Computed values

crystal & space group & method & remark & net magnetic moment [μB per formula unit] \\
\hline
RaSrAs2 & P-6m2 & r²SCAN+rVV10 & - & 0.00 \\
AgHgTeF & Pmma & r2SCAN & - & 0.00 \\
Fe₃PtO & Pm-3m & r2SCAN & - & 10.08 \\
La₄Ga₆IF & R3m & r²SCAN+rVV10 & - & 0.00 \\
Na₃BO₃ & P-62m & r2SCAN & - & 0.00 \\
CsPd₂TlGe₂ & P4mm & r²SCAN+rVV10 & - & 0.00 \\
SnVO₂ & C2/m & r²SCAN+U & - & 0.00 \\
CoPt₃Cu₄ & C2/m & PBEsol & another spin order may be lower & 1.81 \\